r2SCAN+rVV10 predicts that C<sub>22</sub>H<sub>28</sub>Cl<sub>6</sub>O<sub>9</sub> (space group R3m) has a C 2p electron count per atom (filled states) of 2.6, an occupied C 2p band center relative to the valence band maximum of -5.16 eV, a H 1s electron count per atom (filled states) of 0.6, an occupied H 1s band center relative to the valence band maximum of -5.91 eV, an O 2p electron count per atom (filled states) of 4.7 and an occupied O 2p band center relative to the valence band maximum of -3.97 eV.

MACE-MPA-0 (machine-learned potential) gives zinc incorporated on the indium sublattice in InAl<sub>3</sub>PAs<sub>3</sub> (space group Pmm2) (on 1 of 4 sublattice sites) a substitution energy E<sub>sub</sub> of 0.10 eV.